| Crystal | Symmetry | Theory | Result |
|---|---|---|---|
| Sc-Au-Sn compound ScAu$_{4}$Sn | F$\bar{4}$3m | r2SCAN | cell volume 476.7 Å³; number of atoms in the cell 24 |
| copper magnesium thorium selenide (Cu$_{2}$MgThSe$_{4}$) | Pm | r2SCAN | cell volume 185.5 Å³; number of formula units Z 1; volume per atom 23.19 Å³ |
| tungsten carbide | Fm$\bar{3}$m | PET-OMat-S (machine-learned potential) | cell volume 84.18 Å³; number of atoms in the cell 8; volume per atom 10.52 Å³ |
| LaAgOTe | P4/nmm | r2SCAN+rVV10 | cell volume (8 atoms) 175.8 Å³ |
| Zr-W-Ag compound Zr$_{2}$WAg | P4/mmm | LDA | cell volume 73.93 Å³; number of formula units Z 1 |
| InBAs$_{2}$ | R3m | AM05 | cell volume (hexagonal axes) 245.8 Å³; number of formula units Z 3 |
| Heusler HfPd$_{2}$Sn | - | r2SCAN | cell volume (16 atoms) 282.2 Å³ |
| PbCaHfSnO6 | F-43m | PBEsol | cell volume 537.8 Å³; number of formula units Z 4 |
| potassium ytterbium palladium hydride (KYbPd$_{2}$H$_{6}$) | Fm$\bar{3}$m | r2SCAN | cell volume (Z = 4) 413.2 Å³ |
| silver indium niobium oxide (AgIn$_{16}$Nb$_{15}$O$_{48}$) | P1 | r2SCAN+rVV10 | cell volume 1274 Å³; number of atoms in the cell 80 |
| manganese nickel aluminum silicide (MnNi$_{4}$Al$_{2}$Si) | R$\bar{3}$m | r2SCAN | cell volume (hexagonal axes, Z = 3) 278.2 Å³ |
| Ca$_{3}$La$_{2}$Ge$_{3}$O$_{12}$ | Ia$\bar{3}$d | r2SCAN | cell volume 2256 Å³; number of atoms in the cell 160 |